Computed values

Compound & Space group & Case & Theory & Result \\
\hline
Zn₂NbTi & #123 & uniaxially strained by -1% along [100] & HSE12 & min. optical phonon freq. at Γ (imag. as negative) 166.8 cm^-1 \\
V₄Nb₃TaO₂₀ & #6 & conduction-band electrons & r²SCAN with spin–orbit coupling & Seebeck coefficient at 300 K and a carrier concentration of 1e+18 cm⁻³ -503 uV/K; Seebeck coefficient at 300 K and a carrier concentration of 1e+19 cm⁻³ -310 uV/K; Seebeck coefficient at 300 K and a carrier concentration of 1e+20 cm⁻³ -143 uV/K; Seebeck coefficient at 300 K and a carrier concentration of 1e+21 cm⁻³ -41 uV/K \\
Sn₂Ga₃Hf₁₀C₆ & #187 & - & DFT (r2SCAN) & volume 16.2 Å3/atom \\
ZnLa₂ & #63 & - & DFT (r2SCAN) & E_f -0.22 eV atom⁻¹ \\